Calculated properties

According to r2SCAN meta-GGA, Ca2MgPd2 [Immm, #71] has a one-dimensional rms displacement of Ca atoms at 298 K of 0.106 Å, a one-dimensional rms displacement of Mg atoms at 298 K of 0.109 Å and a one-dimensional rms displacement of Pd atoms at 298 K of 0.108 Å.
According to r2SCAN meta-GGA, La2H4S [R-3m, #166] has a one-dimensional rms displacement of La atoms at 298 K of 0.072 Å, a one-dimensional rms displacement of H atoms at 298 K of 0.159 Å and a one-dimensional rms displacement of S atoms at 298 K of 0.086 Å.
According to r2SCAN+rVV10, Hg3HfSe2Cl6 [P2_1/c, #14] has a one-dimensional rms displacement of Hg atoms at 298 K of 0.166 Å, a one-dimensional rms displacement of Hf atoms at 298 K of 0.122 Å, a one-dimensional rms displacement of Se atoms at 298 K of 0.145 Å and a one-dimensional rms displacement of Cl atoms at 298 K of 0.167 Å.
At the r2SCAN+rVV10 level, BN [P-6m2, #187] shows a one-dimensional rms displacement of B atoms at 298 K of 0.080 Å and a one-dimensional rms displacement of N atoms at 298 K of 0.084 Å.
At the r2SCAN meta-GGA level, KPr(SO4)2 [P-1, #2] shows a one-dimensional rms displacement of K atoms at 298 K of 0.127 Å, a one-dimensional rms displacement of Pr atoms at 298 K of 0.089 Å, a one-dimensional rms displacement of S atoms at 298 K of 0.084 Å and a one-dimensional rms displacement of O atoms at 298 K of 0.112 Å.
According to r2SCAN meta-GGA, xenotime HoPO4 has a one-dimensional rms displacement of Ho atoms at 298 K of 0.059 Å, a one-dimensional rms displacement of P atoms at 298 K of 0.058 Å and a one-dimensional rms displacement of O atoms at 298 K of 0.080 Å.
At the r2SCAN meta-GGA level, Ca2SeS [R-3m, #166] shows a one-dimensional rms displacement of Ca atoms at 298 K of 0.092 Å, a one-dimensional rms displacement of Se atoms at 298 K of 0.087 Å and a one-dimensional rms displacement of S atoms at 298 K of 0.089 Å.
At the r2SCAN meta-GGA level, SrPd(PO4)2 [C2/c, #15] shows a one-dimensional rms displacement of Sr atoms at 298 K of 0.093 Å, a one-dimensional rms displacement of Pd atoms at 298 K of 0.063 Å, a one-dimensional rms displacement of P atoms at 298 K of 0.070 Å and a one-dimensional rms displacement of O atoms at 298 K of 0.093 Å.